Computed values

At the PET-OMat-S (machine-learned potential) level, a neutral vacancy on the Si sublattice (VSi) in SrIr₂Si₂ in #139 (45-atom cell, from the pure elements) shows a defect formation energy of 2.94 eV. According to r2SCAN+D3(BJ), a neutral Sn-on-Se antisite (next to 1 Sn and 2 Te) in a sheet of Sn2TeSe6 (27-atom cell, from the pure elements) has a defect formation energy of 1.07 eV. According to DFT-r2SCAN, a neutral vacancy on the Al sublattice (VAl) in Co₃Al₃Si₄ in #229 (Al-rich) has a defect formation energy of 2.31 eV. According to DFT-HSE06, a neutral vacancy on the Se sublattice (VSe) (site 6 of 6) in Cd₅Zn₃Se₆Te₂ in #160 (48-atom cell, from the pure elements) has a defect formation energy of 3.14 eV. At the DFT-r2SCAN level, a neutral vacancy on the As sublattice (VAs) (site 3 of 3) in Al₇As₅Sb₂ in #8 (28-atom cell, from the pure elements) shows a defect formation energy of 4.17 eV. According to BEEF-vdW, a neutral vacancy on the Ni sublattice (VNi) (site 3 of 4) in Hf₂Ni₉Sn in #123 (48-atom cell, from the pure elements) (remark: doubtful: it includes the strain energy of another functional's geometry) has a defect formation energy of 1.74 eV.